Calculated properties

crystal  space group  case  theory  remark  result
CrBAsO  Pmc2_1  -  r2SCAN meta-GGA  -  electrons per atom (filled shells, Cr 3d) 4.9; band centre from the Fermi level (filled shells, Cr 3d) -1.66 eV; electrons per atom (filled shells, B 2p) 1.5; band centre from the Fermi level (filled shells, B 2p) -6.35 eV; electrons per atom (filled shells, As 4s) 1.5; band centre from the Fermi level (filled shells, As 4s) -11.71 eV
In3N2  C2/m  -  rVV10  -  density of states within about 0.4 eV of the Fermi level 0.169 states/eV per atom
Sr(OH)2·H2O  Pmc21  -  r2SCAN+rVV10  -  bulk over shear modulus 2.31; longitudinal sound speed 5.16 km/s; transverse sound speed 2.70 km/s; mean sound speed 3.03 km/s; Debye temperature 430 K; minimum lattice thermal conductivity 1.3 W/(m K)
Mg2CoWO6  P2_1/c  -  r2SCAN+U  -  electrons per atom (filled shells, Co 3d) 7.2; band centre from the valence band top (filled shells, Co 3d) -2.43 eV; electrons per atom (filled shells, W 5d) 3.0; band centre from the valence band top (filled shells, W 5d) -5.00 eV; electrons per atom (filled shells, O 2p) 5.1; band centre from the valence band top (filled shells, O 2p) -3.07 eV
(110) TaGe surface  Pnma  -  r2SCAN meta-GGA  -  surface energy 1.0 J/m²
InGa7N8  Cm  -  r2SCAN meta-GGA  -  shear modulus 102 GPa; Young's modulus 260 GPa; Poisson ratio 0.27; density 6.26 g/cm³; hydrostatic bulk modulus 187 GPa; universal anisotropy index 0.12
Sc2S3  C2/m  substitutional nitrogen on the sulfur site (N(S)), site multiplicity 4, Wyckoff letter i, coordinates 0.26, 0, 0.76  r2SCAN with HSE06 band edges  -  transition level above valence band (+1/-1) 0.33 eV; transition level below conduction band (+1/-1) 1.58 eV
Li2SrSbH  Cmcm  -  r2SCAN shifted to the HSE06 gap  -  calculated onset above band gap 0.39 eV; onset of direct absorption at 10 per μm 2.54 eV; direct absorption at 589 nm 1.8 per μm; efficiency of an ideal solar cell 0.5 μm thick by direct absorption 17.5 %
Li2Cu2O(SO4)2  P4_2  -  r2SCAN meta-GGA  -  electron mass (along c) 3.1 m_e
HfPd2Zn  Fm-3m  -  r2SCAN meta-GGA  metallic, and in good metals electrons carry most of the heat  bulk over shear modulus 4.86; longitudinal sound speed 4.21 km/s; transverse sound speed 1.69 km/s; mean sound speed 1.92 km/s; Debye temperature 226 K; minimum lattice thermal conductivity 0.67 W/(m K)
Y4C2Se  R-3m  -  r2SCAN+rVV10  -  nearest neighbours (Y–C) 2.48 Å; nearest neighbours (Y–Se) 2.88 Å
SmInTe2  R-3m  -  GGA-PBEsol  -  magnetic moment 1.4 μB per atom
AuSbF6  R-3  -  SevenNet-l3i5 (machine-learned potential)  -  shear modulus (Hill average) 3.19 GPa; Young's modulus (Hill average) 8.51 GPa; elastic constant C11 11.89 GPa; elastic constant C12 5.09 GPa; elastic constant C13 7.41 GPa; elastic constant C33 16.38 GPa
Tl3Ga9O2S13  P-6  -  r2SCAN meta-GGA  -  electronic permittivity 5.49; ionic permittivity 16.0; refractive index 2.34; birefringence 0.012; reflectance below the gap 0.161; electronic polarisability 85.7 Å³ per formula unit
monoclinic LaS2  -  -  HSE06 hybrid DFT  -  calculated band gap 1.3 eV
amorphous 50.4Ta2O5–25.6SiO2–24.1TiO2 (mol%)  -  -  r2SCAN meta-GGA  a learned potential made the glass  static dielectric constant 16.817